{"formula": "a-Si:H (73 at.% Si and 27 at.% H, ρ = 1.914 g/cm³)", "xc": "r2SCAN+rVV10", "remark": "a learned potential made the glass", "E [GPa]": 63.033, "average coordination number": 3.993, "mean bond length [Å]": 2.350, "formation energy [eV atom⁻¹]": 0.211, "pressure (−Tr(σ)/3) [GPa]": 0.544}
{"formula": "Ti4CuAuN2", "sg": "P-6m2", "xc": "DFT (r2SCAN)", "E [GPa]": 190, "Poisson's ratio σ": 0.32, "D_calc [g/cm³]": 7.75, "hydrostatic bulk modulus [GPa]": 178}
{"formula": "amorphous silicon-boron-nitrogen-oxygen (53 at.% Si, 28 at.% B, 12 at.% N and 7 at.% O, ρ = 2.151 g/cm³)", "xc": "r2SCAN+rVV10", "remark": "a learned potential made the glass", "E [GPa]": 112.413, "average coordination number": 3.780, "mean bond length [Å]": 2.032, "formation energy [eV atom⁻¹]": -0.214, "pressure (−Tr(σ)/3) [GPa]": -3.566}
{"formula": "amorphous B60C35H5 at 2.197 g/cm³", "xc": "r2SCAN+rVV10", "remark": "a learned potential made the glass", "E [GPa]": 269, "average coordination number": 4.37, "mean bond length [Å]": 1.679, "formation energy [eV atom⁻¹]": 0.309, "pressure (−Tr(σ)/3) [GPa]": -5.1}
{"formula": "a-SiC:H (33 at.% Si, 61 at.% C and 6 at.% H, ρ = 2.788 g/cm³)", "xc": "r2SCAN+rVV10", "remark": "a learned potential made the glass", "E [GPa]": 300.161, "mean bond length [Å]": 1.808, "formation energy [eV atom⁻¹]": 0.357, "pressure (−Tr(σ)/3) [GPa]": -1.797}
{"formula": "amorphous C50Si50 at 2.539 g/cm³", "xc": "r2SCAN+rVV10", "remark": "a learned potential made the glass", "E [GPa]": 233.683, "mean bond length [Å]": 1.940, "formation energy [eV atom⁻¹]": 0.244, "pressure (−Tr(σ)/3) [GPa]": -12.786}